formula, system, method, metastable charge-state transition level (2+/+) referenced to the VBM [eV], metastable charge-state transition level (2+/+) under the CBM [eV], metastable charge-state transition level (+/0) referenced to the VBM [eV], metastable charge-state transition level (+/0) under the CBM [eV]
wurtzite gallium nitride, Mg–vacancy defect pair (Mg_Ga–Vac_N), HSE06 hybrid DFT, 0.81, 2.38, 0.77, 2.43